First-principles data

[r2SCAN+U] monoclinic NbVO4(010) (C2/m, monoclinic), top layer a half layer of NbVO4, then NbVO4, from the bulk band edges: surface ionization potential (IP) = 5.01 eV
[r2SCAN] monoclinic Al4SnO8(20-1) (C2/m, monoclinic): surface ionization potential (IP) = 8.25 eV
[r2SCAN] BiAsO4 (P21/c), (001) surface, ending in O over 2 O, from the bulk band edges: surface ionization potential (IP) = 8.14 eV
[r2SCAN] orthorhombic ordered Mg0.25Zn0.75O(010) (Pmn21, orthorhombic), top layer Zn2O2, then MgZnO2, from the bulk band edges: surface ionization potential (IP) = 6.43 eV